* Pb1 S2 Sn1 (P2_1/m): rev-vdW-DF2 volume of the unit cell (Z = 2) 201.0 Å³
* Ir2 Ni1 Sn4 (R-3m): r2SCAN meta-GGA unit cell volume (hexagonal axes, Z = 3) 413.9 Å³, volume per atom 19.71 Å³